- NiCo3 (Pmma): r2SCAN shear modulus 107 GPa, Young's modulus 277 GPa
- In4AuIrY2 (Amm2): r2SCAN states at Fermi level with spin-orbit coupling 0.37 per eV per atom
- Al2CO (R-3m), holes in the valence band: HSE06 + spin-orbit coupling highest power factor over relaxation time (300 K) 13 ×10¹⁰ W/(m K² s), highest power factor over relaxation time (600 K) 26 ×10¹⁰ W/(m K² s), highest power factor over relaxation time (900 K) 39 ×10¹⁰ W/(m K² s)
- Ca2Mg3Al (R-3m): r2SCAN interband ε2 (3 eV) 6.8, interband ε2 (5 eV) 2.9
- Ba2Zn4GaSn3 (P-4m2): r2SCAN volume 24.6 Å³/atom
- PdNiBa2 (R3m): r2SCAN+rVV10 plasma frequency 2.17 eV, rms Fermi velocity 3.23 ×10⁵ m/s, resistivity times mean free path 41.6 ×10⁻¹⁶ Ω m², lowest plasma frequency 1.98 eV, highest plasma frequency 2.49 eV, resistivity times mean free path along best axis 37.8 ×10⁻¹⁶ Ω m²
- Ca2CeN2 (R-3m): r2SCAN+rVV10 absorption of a small sphere in water (400 to 700 nm) 12 μm²/μm³, absorption of a small sphere in water (700 to 1350 nm) 15 μm²/μm³
- SnSeCl (P-1): r2SCAN+rVV10 energy above hull 93 meV/atom, cohesive energy 3.23 eV/atom, density 4.09 g/cm³, formation energy with spin-orbit coupling -0.732 eV/atom
- Al6P3SbAs2 (Cm), lattice fixed to that of Ga6P3SbAs2: r2SCAN calculated smallest direct gap 1.474 eV
- PtRhFeV (Pmmm), +0.5% strain applied along the [001] axis: r2SCAN+rVV10 (remark: doubtful) density of states within about 0.2 eV of the Fermi level 0.502 states/eV per atom, mean Fermi velocity 3.936 10⁵ m/s, spin polarisation near the Fermi level -75.67 %, largest spin moment on one atom 3.151 μB
- InAuBaGe2 (I4mm): PBEsol lowest optical phonon at the zone centre (negative if imaginary) 52.60 cm⁻¹, resistivity from phonons at 300 K (in the basal plane) 13.78 μΩ cm, resistivity from phonons at 300 K (along c) 29.16 μΩ cm, electron-phonon coupling constant λ 0.413, electrons' mean free path at 300 K 10.13 nm
- Ti6N (P-31m), ε_biax = +1.5% in the (0001) plane, all other strains zero: MS2 density of states within about 0.2 eV of the Fermi level 0.762 states/eV per atom
- YWF6 (Fm-3m): PET-MAD-S 1.6 (machine-learned potential) (remark: without LO-TO splitting) highest zone-center phonon 590 cm-1
- SrUB2O6 (R-3): HSE06 calculated least direct gap 3.47 eV
- Nb2VC2 (C2/m): optB88-vdW calculated band gap 0.00 eV
- Al3CuZr2 (Cm): r2SCAN formation energy -0.52 eV/atom